{"compound": "trigonal GaInP2", "space_group": "P3m1, #156", "method": "PBEsol", "unit cell volume [Å³]": 90.89, "number of formula units Z": 1, "volume per atom [Å³]": 22.72}
{"compound": "tetragonal SiAs2", "space_group": "P-42m, #111", "method": "r2SCAN", "unit cell volume [Å³]": 466.6, "number of atoms in the cell": 21}
{"compound": "trigonal MgZn2As2", "space_group": "P-3m1, #164", "method": "r2SCAN", "unit cell volume [Å³]": 95.00, "number of formula units Z": 1}
{"compound": "PtPd4NiSi3", "space_group": "Pm", "method": "SevenNet-0 (machine-learned potential)", "remark": "doubtful: it relaxed to a cell whose proportions differ from the given one's by over 8%", "unit cell volume [Å³]": 129.4, "number of atoms in the cell": 9}
{"compound": "tetragonal Pb5Se4Te", "space_group": "I4/m, #87", "method": "SOGGA", "unit cell volume [Å³]": 580.3, "number of atoms in the cell": 20}
{"compound": "tetragonal MgAlCH", "space_group": "P4/mmm, #123", "method": "PBE", "unit cell volume (4 atoms) [Å³]": 40.25}
{"compound": "orthorhombic CuNi3Al4", "space_group": "Cmmm, #65", "method": "PBEsol", "unit cell volume [Å³]": 191.7, "number of formula units Z": 2, "volume per atom [Å³]": 11.98}
{"compound": "orthorhombic MgZr3Pt2PdAl2", "space_group": "Amm2, #38", "method": "HSEsol", "unit cell volume [Å³]": 317.2, "number of formula units Z": 2}
{"compound": "tetragonal HfRu2Ti", "space_group": "P4/mmm, #123", "method": "mBEEF", "unit cell volume (4 atoms) [Å³]": 61.46}
{"compound": "trigonal CoNi2CuSn4", "space_group": "P3m1, #156", "method": "HSE06", "unit cell volume [Å³]": 137.8, "number of formula units Z": 1, "volume per atom [Å³]": 17.22}
{"compound": "Co6GaAl5", "space_group": "Cmmm", "method": "MACE-MPA-0 (machine-learned potential)", "unit cell volume [Å³]": 279.3, "number of atoms in the cell": 24, "volume per atom [Å³]": 11.64}
{"compound": "rhombohedral Ca2HgI4", "space_group": "R-3m, #166", "method": "LDA", "unit cell volume (hexagonal axes) [Å³]": 781.2, "number of atoms in the cell": 21}
{"compound": "Sr2AlTaO6", "space_group": "I4/m", "method": "PET-MAD-S 1.6 (machine-learned potential)", "unit cell volume (20 atoms) [Å³]": 236.1, "volume per atom [Å³]": 11.81}
{"compound": "ZrO2", "space_group": "Pca21", "method": "PET-OMat-S (machine-learned potential)", "unit cell volume (12 atoms) [Å³]": 139.2, "volume per atom [Å³]": 11.60}
{"compound": "tetragonal Al2Te3", "space_group": "I41md, #109", "method": "HSE06", "unit cell volume (20 atoms) [Å³]": 717.6, "volume per atom [Å³]": 35.88}
{"compound": "SnBiSbS4", "space_group": "R3m", "method": "rVV10", "unit cell volume (hexagonal axes, Z = 3) [Å³]": 544.6}
{"compound": "tetragonal PrNi2Ge3", "space_group": "I4/mmm, #139", "method": "PBE", "unit cell volume [Å³]": 421.0, "number of atoms in the cell": 24}
{"compound": "TaNbCo6", "space_group": "P4/mmm", "method": "PBE", "unit cell volume [Å³]": 95.78, "number of formula units Z": 1, "volume per atom [Å³]": 11.97}
{"compound": "Nb3W2", "space_group": "I4/mmm", "method": "PET-MAD-S 1.6 (machine-learned potential)", "unit cell volume [Å³]": 172.9, "number of atoms in the cell": 10, "volume per atom [Å³]": 17.29}
{"compound": "orthorhombic Li2CoCl4", "space_group": "Cmmm, #65", "method": "PBE", "unit cell volume (Z = 2) [Å³]": 274.6, "volume per atom [Å³]": 19.61}
{"compound": "Sn5Si3Ge2", "space_group": "Cm", "method": "HSE06", "unit cell volume [Å³]": 551.4, "number of atoms in the cell": 20}
{"compound": "orthorhombic Ni7LiCu4", "space_group": "Pmm2, #25", "method": "PBEsol", "unit cell volume [Å³]": 128.3, "number of atoms in the cell": 12}
{"compound": "In2S3", "space_group": "I41/amd", "method": "r2SCAN", "unit cell volume (80 atoms) [Å³]": 1925}
{"compound": "monoclinic RhAg3Cu4", "space_group": "P2/m, #10", "method": "PBEsol", "unit cell volume [Å³]": 109.8, "number of atoms in the cell": 8, "volume per atom [Å³]": 13.73}